Computed values

When intermetallic Ti<sub>5</sub>Mn<sub>4</sub>Al [No. 123] is calculated with DFT-r2SCAN, the absorptive part ε<sub>2</sub> of the interband dielectric function averaged from 800 to 2500 nm is 32. We ran r2SCAN+U on CaZnV<sub>2</sub>O<sub>6</sub> (calcium zinc vanadium oxide) [No. 2] and found that its total magnetic moment per atom is 0.20 μB per atom. We ran r2SCAN+rVV10 on Ba<sub>4</sub>GeAt<sub>4</sub> [No. 12] and found that its energy above hull (E<sub>hull</sub>) is 9 meV/atom, its volumetric mass density is 5.59 g/cm³ and its formation enthalpy with spin-orbit coupling is -1.374 eV/atom. When amorphous Hf85Zr15 oxide is calculated with DFT-r2SCAN (remark: a learned potential made the glass), the total dielectric constant (electronic + ionic) is 19.586. We ran DFT-r2SCAN on ordered Zr<sub>0.5</sub>Ti<sub>0.5</sub>In [No. 123] and found that its bare intraband plasma frequency ħω_p is 3.24 eV, its lowest volume plasmon energy E<sub>p</sub> is 13.84 eV, its absorptance averaged over the solar spectrum in the opaque limit is 47 %, its VLT (10 nm film) is 28 % and its absorptive part ε<sub>2</sub> of the interband dielectric function averaged from 800 to 2500 nm is 32. We ran DFT-r2SCAN on cubic dysprosia and found that its ⟨q<sub>Bader</sub>⟩(Dy) is 2.16 e and its ⟨q<sub>Bader</sub>⟩(O) is -1.44 e. When PbHg4SeTe4 [Imm2] is calculated with HISS+SOC, the calculated E<sub>g</sub> is 1.14 eV. We ran DFT-r2SCAN on intermetallic Ba<sub>3</sub>CaAu [No. 221] and found that its absorptive part ε<sub>2</sub> of the interband dielectric function averaged from 800 to 2500 nm is 30. When Cs<sub>2</sub>UIBr<sub>5</sub> [No. 107] is calculated with r2SCAN+U, the heat of formation is -1.84 eV/atom. When InGaO<sub>3</sub>(11-20) with a CuGaSe<sub>2</sub>(101) overlayer is calculated with r2SCAN+rVV10, the interface separation energy is 0.99 J/m2, the shortest nearest-neighbour distance across the interface is 1.79 Å and the interface dipole barrier is 1.00 eV. We ran r2SCAN+rVV10 on RbNdS<sub>2</sub>(0001) with a KLaO<sub>2</sub>(0001) overlayer and found that its interface separation energy is 1.05 J/m2, its shortest nearest-neighbour distance across the interface is 2.69 Å and its interface dipole barrier is -0.00368 eV. When intermetallic Ti<sub>3</sub>FeCo<sub>4</sub> [No. 123] is calculated with DFT-r2SCAN, the heat of formation is -0.35 eV/atom. When a (10-10) slab of Cs2CeCl6 [P-3m1] (top layer CsCl, then 2 Cl, from the bulk band edges) is calculated with DFT-HSE06, the surface IP is 7.36 eV. We ran DFT-r2SCAN on intermetallic La<sub>3</sub>Pt [No. 63] and found that its heat of formation is -0.66 eV/atom. When Ca<sub>3</sub>AgIn<sub>3</sub>Si<sub>2</sub> (calcium silver indium silicide) [No. 189] is calculated with DFT-r2SCAN, the interband contribution to ε<sub>2</sub> at 0.5 eV is 8.6, the interband contribution to ε<sub>2</sub> at 0.75 eV is 9.7, the interband contribution to ε<sub>2</sub> at 1 eV is 23, the interband contribution to ε<sub>2</sub> at 1.25 eV is 41, the interband contribution to ε<sub>2</sub> at 1.5 eV is 29 and the interband contribution to ε<sub>2</sub> at 2 eV is 33. We ran r2SCAN+U+rVV10 on KMnSnCl5 [C2/c] and found that its electron density-of-states effective mass is 3.0 m_e, its effective density of states for electrons at T = 300 K is 1.3e+20 cm⁻³, its energy difference from the first conduction band to the next with the same spin is 0.12 eV, its effective mass (holes) is 1.7 m_e, its density of states effective mass of holes is 2.4 m_e and its valence band effective density of states N<sub>v</sub> at 300 K is 9.4e+19 cm⁻³. We ran r2SCAN with HSE06 band edges on F on Te's site in Cu2HfTe3 [C2/m] (site 4i at 0.42 0 0.64, in the growth that favours it most) and found that its defect formation energy E^f for a mid-gap Fermi level is 1.69 eV. When Co<sub>0.64</sub>Nb<sub>0.14</sub>P<sub>0.22</sub> metallic glass is calculated with DFT-r2SCAN (remark: a learned potential made the glass), the harmonic lattice specific heat C<sub>V</sub> at 500 K is 0.416 J/g·K and the harmonic lattice specific heat C<sub>V</sub> at 600 K is 0.421 J/g·K. When SnSb2Te4 [R-3m] is calculated with r2SCAN + spin-orbit coupling (remark: The undoped crystal's own electrons and holes change the coefficient by 10 μV/K or more up to 10¹⁸ per cm³ at 300 K, up to 10¹⁹ at 600 K and up to 10²⁰ at 900 K, and the second set's often at heavier doping and lower temperature too. Those values hang on the gap, and on giving electrons and holes the same relaxation time. r2SCAN usually makes a gap too narrow. HSE06 gives these bands a gap of 0.12 eV), the undoped electrical conductivity over relaxation time at 600 K is 1.5 ×10¹⁸ per Ω m s and the undoped electrical conductivity over relaxation time at 900 K is 4.6 ×10¹⁸ per Ω m s. When Ga<sub>2</sub>InB<sub>3</sub>N<sub>6</sub> [No. 189] is calculated with r2SCAN+D3(BJ) (remark: doubtful), the directional harmonic mean hole mass ⟨1/m<sub>h</sub>*⟩⁻¹ is 0.440 m_e. When Ba<sub>4</sub>NiSbO<sub>8</sub> [No. 65] is calculated with r2SCAN+U, the first-neighbor distance r(Ni–O) is 1.95 Å, the first-neighbor distance r(Sb–O) is 2.00 Å and the first-neighbor distance r(Ba–O) is 2.69 Å. When p-type conduction in Bi<sub>3</sub>In<sub>3</sub>S<sub>8</sub> (bismuth indium sulfide) [No. 166] is calculated with HSE06 + spin-orbit coupling, the S at carrier concentration 1e+18 cm⁻³ and T = 600 K is -7 μV/K, the S at carrier concentration 1e+19 cm⁻³ and T = 600 K is -7 μV/K, the S at carrier concentration 1e+20 cm⁻³ and T = 600 K is -7 μV/K and the S at carrier concentration 1e+21 cm⁻³ and T = 600 K is -9 μV/K. We ran DFT-HSE06 on Ag<sub>2</sub>HgSiSeS<sub>3</sub> [No. 8] and found that its calculated smallest direct gap is 1.52 eV and its bandgap calculated with spin–orbit coupling (SOC) is 1.33 eV. We ran r2SCAN shifted to the HSE06 gap on CaBiGaB<sub>2</sub>O<sub>7</sub> [No. 35] and found that its refractive index at 589 nm for light polarized along a is 2.02, its refractive index n along [010] at λ = 589 nm is 1.96 and its n<sub>c</sub>(589 nm) is 2.00.